Formula & Space group & Method & Highest LO frequency of the IR-active modes [cm-1] \\
\hline
ordered AgGe$_{0.5}$Si$_{0.5}$S$_2$ & Pmn2$_1$ & r2SCAN & 548 \\